Within DFT-HSE06, a vacant Ag site (Va_Ag) in Ag3AuSeS (I213, no. 199) (Wyckoff site 12b, x = 0.86, y = 0, z = 0.25) is found to have a transition level above valence band (0/-1) of 0.03 eV and a transition level below conduction band (0/-1) of 0.97 eV.
Within DFT-HSE06, a substitutional Ti impurity at the Ta site (Ti_Ta) in SrGaTaO5 (C2/c, no. 15) is found to have a transition level above valence band (+2/+1) of 1.06 eV, a transition level below conduction band (+2/+1) of 4.16 eV, a transition level above valence band (+1/-1) of 1.36 eV, a transition level below conduction band (+1/-1) of 3.87 eV, a transition level above valence band (-1/-2) of 4.97 eV and a transition level below conduction band (-1/-2) of 0.26 eV.
Within DFT-r2SCAN, a substitutional C impurity at the As site paired with a vacant As site (C_As–Va_As) in aluminum arsenide (AlAs) is found to have a transition level above valence band (+2/0) of 0.37 eV and a transition level above valence band (0/-2) of 1.52 eV.
Within DFT-HSE06, a substitutional N impurity at the O site (N_O) in Te4O9 (R-3, no. 148) (site (0.03, 0.77, 0.55), multiplicity 18, Wyckoff letter f) (remark: further charges may be stable) is found to have a transition level above valence band (+3/+2) of 0.65 eV, a transition level below conduction band (+3/+2) of 2.92 eV, a transition level above valence band (+2/+1) of 1.35 eV, a transition level below conduction band (+2/+1) of 2.22 eV, a transition level above valence band (+1/-1) of 1.54 eV and a transition level below conduction band (+1/-1) of 2.03 eV.